Computed values

compound  symmetry  method  cell volume per atom [Å^3/atom]
aluminum monosulfide  C2/m, monoclinic  r2SCAN+rVV10  22
Au7Cu intermetallic  Fmmm, orthorhombic  r2SCAN+rVV10  17